Computed values

Formula	Space group	Theory	Result	lab value
Co₄LaMg₂Y	Pmm2	r²SCAN	crystal density 5.56 g/cc; cohesive energy E_c 3.86 eV atom⁻¹; DOS(E_F) 0.57 per eV per atom	-
HfNI	Pmmn	r²SCAN+D4	crystal density 7.32 g/cc; energy above the convex hull of competing phases -123 meV atom⁻¹	-
Ge₃MnTe₄	P3m1	r²SCAN+rVV10	crystal density 6.30 g/cc; energy above the convex hull of competing phases 49 meV atom⁻¹; cohesive energy E_c 3.35 eV atom⁻¹	-
Bi₂Se₄Sn	R3̄m	r²SCAN+rVV10	crystal density 7.11 g/cc; energy above the convex hull of competing phases 10 meV atom⁻¹; cohesive energy E_c 3.21 eV atom⁻¹	-
Li₂NNi	P6/mmm	r²SCAN+rVV10	crystal density 3.40 g/cc; cohesive energy E_c 3.62 eV atom⁻¹; DOS(E_F) 0.311 per eV per atom	-
Bi₂Te₃	Fddd	GGA-PBE	crystal density 7.02 g/cc; energy above the convex hull of competing phases 161 meV atom⁻¹; cohesive energy E_c 2.54 eV atom⁻¹; DOS(E_F) 0.39 per eV per atom	Bi2Te3 (R-3m): cohesive energy = 2.34 eV per atom (heats of formation); Bi2Te3 (tetradymite, R-3m): density = 7.82 g/cm³ (single crystal, 293 K)
NNiSbU	P4/nmm	r²SCAN+rVV10	crystal density 10.64 g/cc; energy above the convex hull of competing phases 34 meV atom⁻¹; cohesive energy E_c 5.60 eV atom⁻¹; DOS(E_F) 0.85 per eV per atom	-
K₄Po₃	P6₃/mmc	r²SCAN+rVV10	crystal density 4.07 g/cc; energy above the convex hull of competing phases 67 meV atom⁻¹; cohesive energy E_c 2.48 eV atom⁻¹	-
As₂K₂Pd	Cmcm	r²SCAN+rVV10	crystal density 4.05 g/cc; energy above the convex hull of competing phases -68 meV atom⁻¹; cohesive energy E_c 3.09 eV atom⁻¹	-
MgAl6P6Te	P63	r²SCAN	crystal density 2.69 g/cc; cohesive energy E_c 3.99 eV atom⁻¹	-
KPt₂Te₂	P6₃/mmc	r²SCAN	crystal density 8.73 g/cc; energy above the convex hull of competing phases 73 meV atom⁻¹; cohesive energy E_c 3.93 eV atom⁻¹; DOS(E_F) 0.28 per eV per atom	-
Be₂Ir₃La	P6/mmm	r²SCAN	crystal density 13.49 g/cc; energy above the convex hull of competing phases -1 meV atom⁻¹; cohesive energy E_c 6.18 eV atom⁻¹; DOS(E_F) 0.49 per eV per atom	-
BrPoSc	Pmmn	r²SCAN+D4	crystal density 5.76 g/cc	-
K₄O₃Pb	Cc	GGA-PBEsol	crystal density 3.91 g/cc	-
U3P2Se	C2/m	r²SCAN	crystal density 9.93 g/cc; energy above the convex hull of competing phases -3 meV atom⁻¹; cohesive energy E_c 5.70 eV atom⁻¹; DOS(E_F) 0.48 per eV per atom	-
UPtAs	P63mc	r²SCAN	crystal density 13.35 g/cc; cohesive energy E_c 5.67 eV atom⁻¹; DOS(E_F) 0.53 per eV per atom	-